At the r²SCAN level, Sr₂PtTiO₆ (#14) (at 300 kelvin) shows a lattice contribution to the thermal conductivity of 3.7 W/(m·K), an isotopically pure κ_ph of 3.7 W/(m·K), a lattice thermal conductivity including grain-boundary scattering (100 nm grains) of 3.0 W/(m·K), a lattice component of thermal diffusivity of 1.4 mm²/s, a volumetric specific heat at constant volume of 2.73 MJ/(m³ K) and a heat-capacity-weighted relative anharmonic linewidth (% of phonon frequency) of 2.9.
At the r²SCAN level, Li3Ta12O31 (Pm) shows a bulk elastic modulus of 163 GPa.
According to r²SCAN, sodalite-type Li₄Al₃Si₃O₁₂Cl has a refractive index (RI) of 1.537.
According to r²SCAN+rVV10, Cs₃SbS₃ (#198) (at 300 kelvin) has a lattice contribution to the thermal conductivity of 0.21 W/(m·K), an isotopically pure κ_ph of 0.21 W/(m·K), a lattice thermal conductivity including grain-boundary scattering (100 nm grains) of 0.20 W/(m·K), a lattice component of thermal diffusivity of 0.21 mm²/s, a volumetric specific heat at constant volume of 1.04 MJ/(m³ K) and a heat-capacity-weighted relative anharmonic linewidth (% of phonon frequency) of 7.6.
At the r²SCAN level, BaSi₂O₂N₂ (#60) shows an effective mass of electrons of 0.67 mₑ.
At the r²SCAN level, CePt₃B (#99) shows a bare Drude plasma energy of 3.12 eV, a smallest principal Drude plasma energy ħω_p of 2.84 eV, a lowest-energy plasmon of 13.85 eV, a solar absorptance α_s (opaque) of 43 %, a luminous transmittance of a 10 nm thick film of 18 % and a spectral width of the indefinite-permittivity range of 0.00 eV.
According to r²SCAN, Y₃Au₄Al₇ (#12) has a N(E_F) including spin-orbit coupling of 0.28 per eV per atom.
At the r²SCAN level, the (010) face of MgOsO₄ (#65) (9.7 Å slab) shows a nearest-neighbor distance averaged over all atoms of 1.898 Å, a slab thickness d between the centres of the outermost atoms of 9.023 Å and a shortest interatomic contact of 1.795 Å.
According to r²SCAN, Nb₇Pt (#166) has a N(E_F) including spin-orbit coupling of 0.58 per eV per atom and a binding energy per atom relative to free atoms (SOC included) of 6.43 eV atom⁻¹.
At the r²SCAN+U level, MnVF₅·2H₂O (#74) shows a T_CW of -9.7 K.
At the r²SCAN+U level, NaLaFeO₄ (#107) shows a μ_Fe of 3.40 Bohr magnetons.
At the r²SCAN+rVV10 level, Sr3As2O (Pbam) shows an electron density-of-states effective mass of 2.2 mₑ, an effective conduction band density of states (300 K) of 8.3e+19 per cm³, an energy separation between the two lowest conduction bands of 0.00 eV, a m_h of 0.66 mₑ, a hole density-of-states effective mass of 0.91 mₑ and an effective valence band density of states (300 K) of 2.2e+19 per cm³.
According to r²SCAN, Mg₂ScTi₃S₈ (#166) has a N_3d(E_F) of Sc in states/(eV·Sc atom) of 0.10, a N_3d(E_F) of Ti in states/(eV·Ti atom) of 0.70 and a N_3p(E_F) of S in states/(eV·S atom) of 0.026.
At the r²SCAN with HSE06 band edges level, a Ta_W center in Ba₃W₂O₉ (#167) shows a spectral width of the emission at T = 300 K (e⁻ capture, initial q = 0) of 0.70 eV.
At the r²SCAN level, CaPdSb (#187) shows a plasma frequency of 4.97 eV, an RMS Fermi velocity of 8.10 ×10⁵ m/s, a product of resistivity and mean free path of 16.6 ×10⁻¹⁶ Ω m², a minimum plasma frequency of 4.49 eV, a largest principal value of ω_p of 5.81 eV and a figure of merit ρλ along the optimal transport axis of 12.1 ×10⁻¹⁶ Ω m².
According to r²SCAN, K₃Na₂IrO₆ (#12) has a binding energy per atom relative to free atoms (SOC included) of 3.73 eV atom⁻¹.